Formula & Space group & Theory & Permittivity at 633 nm (ε1) & Permittivity at 633 nm (ε2) \\
\hline
Sr2Pt3Ge5 & Ibam & r2SCAN & -3.3 & 16 \\
MgSn3 & I4/mmm & r2SCAN & -41 & 31 \\
V2B3 & Cmcm & r2SCAN & 0.72 & 21 \\
Hf2NbIr & P4/mmm, no. 123 & r2SCAN & -5.9 & 16 \\
Ca3AuAl3 & C2/m, no. 12 & r2SCAN & -7.4 & 14 \\
Hf4AuC2Bi & P-6m2, no. 187 & r2SCAN & -3.0 & 18 \\
V6FeIn & Pm-3, no. 200 & r2SCAN & -8.5 & 27 \\
RhIr2Ga8 & C2/m & r2SCAN & 3.6 & 19 \\
Y2ScZrO & P4/mmm & r2SCAN & -3.4 & 21 \\
La2NiCuC & P4/mmm, no. 123 & r2SCAN & 0.59 & 14 \\
Fe4Rh & I4/m, no. 87 & r2SCAN & -2.8 & 23 \\
Y12Cu6Sn & Im-3, no. 204 & r2SCAN & 0.84 & 17 \\
LaMgGa & Pnma, no. 62 & r2SCAN & -0.25 & 22 \\
Pd5CuAu4 & P4/mmm, no. 123 & r2SCAN & -7.7 & 16 \\
SrIr2Zn & R-3m, no. 166 & r2SCAN & 1.9 & 9.9 \\
Ti2AlGe3 & Amm2, no. 38 & r2SCAN & 10 & 22 \\